L12 Fe3Pt [Pm-3m], double counting: fixed, bands: r2scan, kelvin: 600; r2SCAN+DMFT at 600 K with a fixed double counting, paramagnetic; band gap of the paramagnetic state from DMFT 0.0 eV; largest persistent on-site moment along one axis in the paramagnetic DMFT solution 1.90 Bohr magnetons; largest DMFT instantaneous local moment m_inst along the spin quantisation axis 2.47 Bohr magnetons
Ti3Pd8Zn2Sn3 [Pm-3m]; PBEsol+DMFT at 600 K with a fixed double counting, paramagnetic; band gap of the paramagnetic state from DMFT 0.0 eV; DFT+DMFT mass enhancement factor 1.17; Sommerfeld coefficient γ per formula unit from DMFT 19.7 mJ/(mol K²); largest DMFT instantaneous local moment m_inst along the spin quantisation axis 1.62 Bohr magnetons; largest persistent on-site moment along one axis in the paramagnetic DMFT solution 0.18 Bohr magnetons
YMn2Si2 [I4/mmm], j: 0.65, double counting: fixed, bands: pbesol, kelvin: 600; PBEsol+DMFT at 600 K with J = 0.65 eV and a fixed double counting, paramagnetic; band gap of the paramagnetic state from DMFT 0.0 eV; largest persistent on-site moment along one axis in the paramagnetic DMFT solution 1.76 Bohr magnetons; largest DMFT instantaneous local moment m_inst along the spin quantisation axis 2.49 Bohr magnetons
Rh5Pt intermetallic [#65]; r2SCAN+DMFT at 600 K with a fixed double counting, paramagnetic; band gap of the paramagnetic state from DMFT 0.0 eV; DFT+DMFT mass enhancement factor 1.20; Sommerfeld coefficient γ per formula unit from DMFT 22.5 mJ/(mol K²); largest DMFT instantaneous local moment m_inst along the spin quantisation axis 1.29 Bohr magnetons; largest persistent on-site moment along one axis in the paramagnetic DMFT solution 0.10 Bohr magnetons
Ti6C5 [C2/m]; PBEsol+DMFT at 600 K with a fixed double counting, paramagnetic; band gap of the paramagnetic state from DMFT 0.0 eV; DFT+DMFT mass enhancement factor 1.11; Sommerfeld coefficient γ per formula unit from DMFT 7.9 mJ/(mol K²); largest DMFT instantaneous local moment m_inst along the spin quantisation axis 1.51 Bohr magnetons; largest persistent on-site moment along one axis in the paramagnetic DMFT solution 0.06 Bohr magnetons
ZrTi2Fe2Rh3Sn3 [#44], double counting: fixed, bands: r2scan, kelvin: 600; r2SCAN+DMFT at 600 K with a fixed double counting, paramagnetic; band gap of the paramagnetic state from DMFT 0.0 eV; largest persistent on-site moment along one axis in the paramagnetic DMFT solution 0.91 Bohr magnetons; largest DMFT instantaneous local moment m_inst along the spin quantisation axis 1.85 Bohr magnetons
Y6Ni2Rh intermetallic [#71], double counting: fixed, bands: r2scan, kelvin: 600; r2SCAN+DMFT at 600 K with a fixed double counting, paramagnetic; band gap of the paramagnetic state from DMFT 0.0 eV; DFT+DMFT mass enhancement factor 1.03; Sommerfeld coefficient γ per formula unit from DMFT 17.0 mJ/(mol K²); largest persistent on-site moment along one axis in the paramagnetic DMFT solution 0.05 Bohr magnetons; largest DMFT instantaneous local moment m_inst along the spin quantisation axis 1.18 Bohr magnetons
calcium niobium oxide CaNbO3 [#161], double counting: following, bands: r2scan, kelvin: 600; r2SCAN+DMFT at 600 K, paramagnetic; band gap of the paramagnetic state from DMFT 0.0 eV; DFT+DMFT mass enhancement factor 1.33; Sommerfeld coefficient γ per formula unit from DMFT 5.9 mJ/(mol K²); largest persistent on-site moment along one axis in the paramagnetic DMFT solution 0.24 Bohr magnetons; largest DMFT instantaneous local moment m_inst along the spin quantisation axis 1.48 Bohr magnetons
NiPd2Cu intermetallic [#123], double counting: fixed, bands: r2scan, kelvin: 600; r2SCAN+DMFT at 600 K with a fixed double counting, paramagnetic; band gap of the paramagnetic state from DMFT 0.0 eV; largest persistent on-site moment along one axis in the paramagnetic DMFT solution 0.55 Bohr magnetons; largest DMFT instantaneous local moment m_inst along the spin quantisation axis 1.04 Bohr magnetons
Dy3NiGaSe7 [P63], double counting: following, bands: r2scan, kelvin: 600; r2SCAN+DMFT at 600 K with no U on the anions, paramagnetic (remark: 4f levels left out; 4f moments left out); band gap of the paramagnetic state from DMFT 1.94 eV; largest persistent on-site moment along one axis in the paramagnetic DMFT solution 1.75 Bohr magnetons; largest DMFT instantaneous local moment m_inst along the spin quantisation axis 1.83 Bohr magnetons
Ti3Ta2NbMn6Ge5Si [#38], double counting: fixed, bands: r2scan, kelvin: 600; r2SCAN+DMFT at 600 K with a fixed double counting, paramagnetic; band gap of the paramagnetic state from DMFT 0.0 eV; largest DMFT instantaneous local moment m_inst along the spin quantisation axis 2.23 Bohr magnetons
MnBe3 [I4/mmm], double counting: fixed, bands: pbesol, kelvin: 300; PBEsol+DMFT at 300 K with a fixed double counting, paramagnetic; band gap of the paramagnetic state from DMFT 0.0 eV; DFT+DMFT mass enhancement factor 2.45; Sommerfeld coefficient γ per formula unit from DMFT 14.0 mJ/(mol K²); largest persistent on-site moment along one axis in the paramagnetic DMFT solution 0.61 Bohr magnetons; largest DMFT instantaneous local moment m_inst along the spin quantisation axis 1.81 Bohr magnetons